With r2SCAN+rVV10, we obtain for rhombohedral ZrCl (zirconium monochloride) in No. 166 a width of the hyperbolic range of photon energy of 0.00 eV, a chroma C* of 6, a lightness L* of 66, a redness a* of -1, a yellowness b* of -6 and a share of sunlight that a flat surface absorbs of 65 %.
With r2SCAN, we obtain for tetragonal Li2AgSn2 in No. 141 a width of the hyperbolic range of photon energy of 0.00 eV, a chroma C* of 14, a lightness L* of 65, a redness a* of 8, a yellowness b* of -11 and a least plasma energy over polarisations of 3.84 eV.
With r2SCAN+rVV10, we obtain for monoclinic Y2C2I in No. 12 a width of the hyperbolic range of photon energy of 0.34 eV, a chroma C* of 12, a lightness L* of 64, a redness a* of -1, a yellowness b* of 12 and a least plasma energy over polarisations of 1.63 eV.
Calculations on KPt2P2 in I4/mmm with r2SCAN yield a width of the hyperbolic range of photon energy of 1.03 eV, a chroma C* of 12, a lightness L* of 59, a redness a* of 5, a yellowness b* of -11 and a least plasma energy over polarisations of 1.07 eV.
Calculations on orthorhombic ThTe3 (thorium tritelluride) in No. 63 with r2SCAN+rVV10 yield a width of the hyperbolic range of photon energy of 0.65 eV, a chroma C* of 2, a lightness L* of 66, a redness a* of 2, a yellowness b* of 0.00 and a least plasma energy over polarisations of 0.33 eV.
With r2SCAN, we obtain for LiTiPt2 in I4/mmm a width of the hyperbolic range of photon energy of 0.00 eV, a chroma C* of 6, a lightness L* of 80, a redness a* of -2, a yellowness b* of 6 and a least plasma energy over polarisations of 2.40 eV.
Calculations on tetragonal LiTcSn4 in No. 140 with r2SCAN+rVV10 yield a width of the hyperbolic range of photon energy of 0.00 eV, a chroma C* of 5, a lightness L* of 75, a redness a* of -2, a yellowness b* of -4 and a least plasma energy over polarisations of 2.86 eV.
With r2SCAN+rVV10, we obtain for hexagonal WTe in No. 176 a width of the hyperbolic range of photon energy of 0.00 eV, a chroma C* of 1, a lightness L* of 68, a redness a* of 1, a yellowness b* of -1 and a least plasma energy over polarisations of 1.08 eV.